Simulation summary

Formula, Symmetry, Method, Remark, Result
rhombohedral TiSn2S3Se3, R3, rev-vdW-DF2, -, conventional cell volume (hexagonal axes) 641.1 Å³; number of formula units Z 3; volume per atom 23.74 Å³
hexagonal Li5Co9As7, P-6, DFT (PBE), -, cell volume V (Z = 1) 280.3 Å³; volume per atom 13.35 Å³
InSn2Se4, I-42d, PET-MAD-S 1.6 (machine-learned potential), -, volume of the unit cell (Z = 4) 804.5 Å³
rhombohedral SrAgAuZn, R3m, DFT (r2SCAN), -, unit-cell volume (hexagonal axes) 285.1 Å³; number of atoms in the cell 12; volume per atom 23.76 Å³
orthorhombic Ba2Nb2O7, Ima2, DFT (PBEsol), -, cell volume V (Z = 4) 649.4 Å³; volume per atom 14.76 Å³
monoclinic Rb2HgZn2GeTe6, P21, r²SCAN+rVV10, -, unit cell volume (24 atoms) 822.5 Å³
Mg3InN, Pm-3m, DFT (PBEsol), -, volume of the unit cell 82.50 Å³; number of formula units Z 1
monoclinic Bi2RuAlO6, C2/m, MACE-MPA-0 (machine-learned potential), -, unit cell volume 244.4 Å³; number of atoms in the cell 20
Pd2AuGaO5, C2/m, r²SCAN+rVV10, -, volume of the conventional unit cell 831.6 Å³; number of atoms in the cell 72
CuSeCN, P63mc, DFT (r2SCAN), -, unit cell volume 156.3 Å³; number of atoms in the cell 8
orthorhombic Cr2SnPoO8, Cmmm, r²SCAN+U, -, volume of the unit cell (Z = 2) 273.6 Å³
monoclinic MgZn3O4, Cm, MACE-MPA-0 (machine-learned potential), -, volume of the unit cell 197.4 Å³; number of formula units Z 2
SnSiC2, P-4m2, PET-OMat-S (machine-learned potential), -, volume of the conventional unit cell 52.72 Å³; number of formula units Z 1
tetragonal HfPtCuSi2, I-4m2, MACE-MPA-0 (machine-learned potential), -, cell volume 149.5 Å³; number of atoms in the cell 10
MgInAlSeS3, P1, DFT (r2SCAN), -, cell volume V 174.5 Å³; number of atoms in the cell 7
wurtzite CdTe, P63mc, DFT (PBEsol), -, cell volume 137.1 Å³; number of atoms in the cell 4; volume per atom 34.28 Å³
monoclinic Sn2Zn3Se2Te3, C2/m, PET-OMAD-S (machine-learned potential), -, volume of the unit cell 481.0 Å³; number of formula units Z 2
tetragonal Ca2RhPt3Ge4, P-4m2, DFT (r2SCAN), -, unit-cell volume 183.7 Å³; number of formula units Z 1
tetragonal Ag2InGaTe4, I-4, PET-OMat-S (machine-learned potential), -, cell volume (16 atoms) 534.0 Å³
rhombohedral Sc2S3, R-3, DFT (r2SCAN), -, "conventional cell volume (hexagonal axes, 30 atoms) 652.2 Å³; volume per atom 21.74 Å³"
tetragonal HfTiMoPd, P4mm, DFT (r2SCAN), -, cell volume (Z = 1) 67.41 Å³; volume per atom 16.85 Å³
monoclinic Sr3AlGe3, C2/m, DFT (r2SCAN), -, conventional cell volume 756.6 Å³; number of formula units Z 4
trigonal SrLaAg2Ga2, P-3m1, DFT (PBEsol), doubtful: it relaxed to a cell whose proportions differ from the given one's by over 8%, cell volume 144.1 Å³; number of formula units Z 1; volume per atom 24.01 Å³
cubic NdB6, Pm-3m, DFT (LDA), -, unit cell volume 67.76 Å³; number of formula units Z 1